Calculated properties

formula, space group, functional, remark, result
K2CoAs2, Amm2, r²SCAN, -, unit-cell volume (20 atoms) 531.4 Å³
Au5Ag6Sn, Immm, GGA-PBEsol, -, unit-cell volume 413.6 Å³; number of atoms in the cell 24
manganese aluminum, Pm-3m, LDA, -, unit-cell volume (Z = 1) 23.99 Å³
KLiZnTe2, P3m1, LDA+U, -, unit-cell volume 135.9 Å³; number of atoms in the cell 5
AgCuSe3, C2/c, r²SCAN, -, unit-cell volume (Z = 8) 905.6 Å³; volume per atom 22.64 Å³
W3Cu, Pm-3m, EAM (force field), -, unit-cell volume 64.56 Å³; number of atoms in the cell 4; volume per atom 16.14 Å³
YBiH2O4, Pm, MACE-MPA-0 (machine-learned potential), -, unit-cell volume (8 atoms) 97.68 Å³; volume per atom 12.21 Å³
Ga3AlN4, Cm, GFN1-xTB (tight binding), -, unit-cell volume 204.8 Å³; number of atoms in the cell 16; volume per atom 12.80 Å³
La2B4O8BrCl, P1, GGA-PBEsol, -, unit-cell volume 216.7 Å³; number of atoms in the cell 16
TiOS, F-43m, GGA-PBE, -, unit-cell volume 167.5 Å³; number of atoms in the cell 12
Y2NiAg, Amm2, r²SCAN, -, unit-cell volume (Z = 2) 178.8 Å³; volume per atom 22.35 Å³
KCuNi2O6, Cmcm, r²SCAN, -, unit-cell volume (40 atoms) 526.8 Å³; volume per atom 13.17 Å³
Li2Si2O5, Ccc2, HSE, -, unit-cell volume 408.2 Å³; number of atoms in the cell 36; volume per atom 11.34 Å³
ScOCl, Pmmn, LDA, -, unit-cell volume 104.0 Å³; number of formula units Z 2
ScTa3Ru4, P4/mmm, r²SCAN, -, unit-cell volume 125.9 Å³; number of formula units Z 1
Li4CaSb2, P63/mmc, r²SCAN, -, unit-cell volume (14 atoms) 309.0 Å³
Al2ZrS5, I-4, r2SCAN+rVV10, -, unit-cell volume (128 atoms) 2597 Å³; volume per atom 20.29 Å³
Ag3VS2Se2, Cmm2, r²SCAN, -, unit-cell volume 446.0 Å³; number of atoms in the cell 16
HfNH, F-43m, r2SCANh, -, unit-cell volume (12 atoms) 121.4 Å³
Mg2Hg4S3Se3, P2/m, r²SCAN, -, unit-cell volume (12 atoms) 260.4 Å³
rhombohedral nickel monosulfide, -, GGA-PBEsol, -, unit-cell volume (hexagonal axes) 237.1 Å³; number of formula units Z 9
MgMn2Rh3, P4/mmm, r²SCAN, -, unit-cell volume 84.85 Å³; number of formula units Z 1
RbLuTa2O7, R3, r²SCAN, -, unit-cell volume (hexagonal axes) 664.3 Å³; number of formula units Z 3; volume per atom 20.13 Å³
Fe2Pt3Ni3, P4mm, EAM (force field), -, unit-cell volume 97.64 Å³; number of formula units Z 1
Cu2SSe, P-6m2, SevenNet-0 (machine-learned potential), -, unit-cell volume 225.3 Å³; number of formula units Z 3
Cs2CuYBr6, Fm-3m, GGA-PBE, -, unit-cell volume (40 atoms) 1325 Å³; volume per atom 33.14 Å³
Cd3CuO4, C2/m, GGA-PBE, -, unit-cell volume 203.5 Å³; number of formula units Z 2
In4PN2Sb, P-4m2, HSE, -, unit-cell volume (8 atoms) 175.1 Å³
D022 titanium trialuminide, I4/mmm, r²SCAN, -, unit-cell volume (Z = 2) 124.9 Å³
MgHg2Zn2Te5, C2221, GGA-PBEsol, doubtful: it relaxed to a cell whose proportions differ from the given one's by over 8%, unit-cell volume 1264 Å³; number of formula units Z 4
SnGe, F-43m, AM05, -, unit-cell volume (8 atoms) 231.5 Å³; volume per atom 28.93 Å³
MgPb2S2Se, P3m1, r²SCAN, -, unit-cell volume (Z = 1) 147.4 Å³